Calculated properties

r²SCAN+D3(BJ) run on BSeF [R3m] finished: energy of formation = -1.39 eV per atom
DFT (r2SCAN) run on Ti7C3 [R-3m] finished: energy of formation = -0.64 eV per atom
DFT-PBE run on zinc-blende InSb [F-43m] finished: energy of formation = -0.12 eV per atom [observed: formation enthalpy = -30.5 kJ/mol (cubic, 298 K)]
DFT (r2SCAN) run on Al2SiO5 [Pnnm] finished: energy of formation = -3.21 eV per atom [observed: formation enthalpy = -2592 kJ/mol (andalusite, 298.15 K)]
DFT (r2SCAN) run on W2RuC [P-6m2] finished: energy of formation = -0.01 eV per atom
DFT (r2SCAN) run on Pb2(PO4)I [P21/c] finished: energy of formation = -1.84 eV per atom
DFT (r2SCAN) run on Ba3SnS4 [P4/mmm] finished: energy of formation = -1.89 eV per atom
rVV10 run on Hf2MoN [Immm] (remark: doubtful: it includes the strain energy of another functional's geometry) finished: energy of formation = -0.63 eV per atom
DFT (r2SCAN) run on SrRuSi [P4/nmm] finished: energy of formation = -0.65 eV per atom
DFT-PBEsol run on PbLa4Ti4O15 [P-3c1] finished: energy of formation = -3.21 eV per atom
hybrid DFT (HSE06) run on K4NiSb2S8 [P-1] finished: energy of formation = -0.81 eV per atom
r²SCAN+rVV10 run on Y3ScSb2 [Ibam] finished: energy of formation = -1.00 eV per atom